crystal; space group; system; theory; result
Co2Cu3Y; Cmmm; double counting: fixed, bands: pbesol, kelvin: 600; PBEsol+DMFT at 600 K with a fixed double counting; magnetic-ion contribution to the states at the poorer edge of the DMFT gap (0 if there is no gap or a wide band sets it) 0.00 %
CsCl-type ruthenium monoaluminide; -; -; r²SCAN+DMFT at 600 K with a fixed double counting; magnetic-ion contribution to the states at the poorer edge of the DMFT gap (0 if there is no gap or a wide band sets it) 0.00 %
CoPdGe; Cmcm; double counting: fixed, bands: r2scan, kelvin: 600; r²SCAN+DMFT at 600 K with a fixed double counting; magnetic-ion contribution to the states at the poorer edge of the DMFT gap (0 if there is no gap or a wide band sets it) 0.00 %
RuOs2O6; P42/mnm; double counting: following, bands: r2scan, kelvin: 600; r²SCAN+DMFT at 600 K; magnetic-ion contribution to the states at the poorer edge of the DMFT gap (0 if there is no gap or a wide band sets it) 0.00 %
CoPb4Pd4Zr4; P-42m; double counting: fixed, bands: r2scan, kelvin: 600; r²SCAN+DMFT at 600 K with a fixed double counting; magnetic-ion contribution to the states at the poorer edge of the DMFT gap (0 if there is no gap or a wide band sets it) 0.00 %
Cu4MnPd3; Immm; -; PBEsol+DMFT at 600 K with a fixed double counting; "magnetic-ion contribution to the states at the poorer edge of the DMFT gap (0 if there is no gap or a wide band sets it) 0.00 %; mean long-time local moment on manganese in dynamical mean-field theory 4.02 Bohr magnetons"
Co4PdS5; I-4; double counting: fixed, bands: pbesol, kelvin: 300; PBEsol+DMFT at 300 K with a fixed double counting; magnetic-ion contribution to the states at the poorer edge of the DMFT gap (0 if there is no gap or a wide band sets it) 0.00 %
Co6AgAl; R-3m; double counting: fixed, bands: r2scan, kelvin: 600; r²SCAN+DMFT at 600 K with a fixed double counting; "magnetic-ion contribution to the states at the poorer edge of the DMFT gap (0 if there is no gap or a wide band sets it) 0.00 %; mean long-time local moment on cobalt in dynamical mean-field theory 0.94 Bohr magnetons"